Calculated properties

r2SCAN with HSE06 band edges run on Zn2WO4 (C2/c, no. 15), W-on-Zn antisite finished: emission linewidth at 300 K for electron capture by the +1 charge state = 0.42 eV
r2SCAN with HSE06 band edges run on CaSn(BO3)2 (R-3), Ca vacancy finished: emission linewidth at 300 K for electron capture by the -1 charge state = 0.85 eV
r2SCAN with HSE06 band edges run on beta-Ca2SiO4, Si vacancy defect (remark: further charges may be stable) finished: emission linewidth at 300 K for electron capture by the -3 charge state = 0.76 eV
r2SCAN with HSE06 band edges run on alpha-Mg2GeO4, Ge-on-Mg antisite, 4c site (0.22, 0.25, 0.49) (remark: further charges may be stable) finished: 300 K emission peak width (FWHM) for capture of a VBM hole by the 0 charge state = 0.74 eV
r2SCAN with HSE06 band edges run on LaGeBO5 stillwellite (P31, no. 144), Al replacing Ge finished: emission linewidth at 300 K for electron capture by the 0 charge state = 0.74 eV
hybrid DFT (HSE06) run on alpha-Al2O3, Na replacing Al (remark: further charges may be stable) finished: emission linewidth at 300 K for electron capture by the -1 charge state = 0.89 eV
r2SCAN with HSE06 band edges run on Y2ZnS4 (Pnma), interstitial Y (remark: further charges may be stable) finished: 300 K emission peak width (FWHM) for capture of a VBM hole by the +2 charge state = 0.37 eV
hybrid DFT (HSE06) run on alpha-As2Se3, Sn replacing As, Wyck. 4e, frac. coords [0.37, 0.2, 0.76] finished: emission linewidth at 300 K for electron capture by the 0 charge state = 0.35 eV
r2SCAN with HSE06 band edges run on KScO2 (R-3m), N on O's site finished: emission linewidth at 300 K for electron capture by the 0 charge state = 0.66 eV
r2SCAN with HSE06 band edges run on MgTa2O6 (Pbcn, no. 60), O self-interstitial finished: emission linewidth at 300 K for electron capture by the +1 charge state = 0.77 eV
r2SCAN with HSE06 band edges run on BaTa2O6 (P-31m, no. 162), K replacing Ba finished: emission linewidth at 300 K for electron capture by the 0 charge state = 0.81 eV
r2SCAN with HSE06 band edges run on high-pressure clinoenstatite (MgSiO3), Mg-on-Si antisite finished: emission linewidth at 300 K for electron capture by the -1 charge state = 0.77 eV